Calculated properties

ordered Hg0.25Zn0.75Se0.75Te0.25 (space group No. 44)
functional: DFT (PBEsol)
remark: doubtful: the gap is so narrow that the bands may be crossed or inverted
calculated band gap: 0.07 eV

Mn3 S5 Zr1 (space group No. 12)
functional: r2SCAN+rVV10
density: 4.03 g/cm³
energy above competing phases: 32 meV/atom
cohesive energy: 4.83 eV/atom

O6 Pa1 Sc1 Sr2 (space group No. 14)
functional: r2SCAN meta-GGA
electron density of states mass: 20 m_e
effective density of conduction states at 300 K: 2.2e+21 per cm³
distance to the next conduction band: 0.00 eV
hole mass: 2.2 m_e
hole density of states mass: 5.5 m_e
effective density of valence states at 300 K: 3.3e+20 per cm³

Ag4 Pt7 (space group No. 8)
functional: r2SCAN meta-GGA
states at Fermi level with spin-orbit coupling: 0.84 per eV per atom

bismuth tetroxide (space group No. 87)
functional: r2SCAN meta-GGA
field gradient Vzz (Bi): 16.8 ×10²¹ V/m²
field gradient's asymmetry (Bi): 0.08
quadrupole coupling size (Bi): 172 MHz
highest NQR line (Bi): 28.6 MHz

chalcopyrite AGSe, Mg replacing Ga (MgGa), at the chemical potential limit most favorable to the defect
functional: r2SCAN with HSE06 band edges
remark: further charges may be stable
formation energy with Fermi level in mid gap: 0.27 eV

Rh5Ga2P (space group Pbam)
functional: r2SCAN meta-GGA
colour CIELAB (L*): 80
colour CIELAB (a*): -2
colour CIELAB (b*): 3
colour CIELAB (C*): 3

TaN-terminated ε-Fe2N-structured Ta2N (10−11)–K (110) interface
functional: r2SCAN+rVV10
work of separation: 0.90 J/m²
work of adhesion (at most twice the metal's surface energy): 0.26 J/m²
contact angle: 0 degrees
spacing: 2.13 Å